DFT results

* Ba3SSe2 (Immm), +1.5% shear strain between [001] and [100]: GLLB-SC hole mass (harmonic mean over directions) 0.616 m_e
* Cu2CdGeSe3S (Cm): r2SCAN shifted to the HSE06 gap refractive index at 589 nm (at 3° from a) 3.27, refractive index at 589 nm (along b) 3.31, refractive index at 589 nm (nearly perpendicular to the ab plane) 3.50
* Au2CuSbS4 (I-42m): HSE12 calculated band gap 0.00 eV
* GaPS2Se2 (C2), on the lattice of InPS2Se2: r2SCAN+D3(BJ) lowest optical phonon at the zone centre (negative if imaginary) 59.46 cm⁻¹, mean electronic relative permittivity 5.551, long-wavelength refractive index (mean over directions) 2.356
* V2Ru3As2 (R3m): r2SCAN magnetisation 0.23 T, spin polarisation at Fermi level 100 %
* Hf-terminated SrHfO3 (101) (orthorhombic perovskite type)–Pt (111) interface: r2SCAN+rVV10 with HSE06 band edges electron barrier 3.47 eV
* ZrTiRh (P4/nmm): r2SCAN interband ε2 (3 eV) 17, interband ε2 (5 eV) 11
* ZnFeSnO4 (P4_122): r2SCAN+U mean spins with what they induce (Fe) 4 μB
* CaZn(SO4)2 (C2/m): r2SCAN+U ΔSCF, scaled to measurement estimated energy of Ce³⁺'s lowest 4f-5d absorption 3.99 eV
* BaGdCuTe3 (Cmcm): r2SCAN+rVV10 (remark: without LO-TO splitting) highest zone-center phonon frequency 152 cm⁻¹
* YOF (Pnma): r2SCAN mean Bader charge (Y) 2.30 e, mean Bader charge (O) -1.45 e, mean Bader charge (F) -0.85 e
* half-Heusler GdPtSb: HSE06 calculated least direct gap 0.78 eV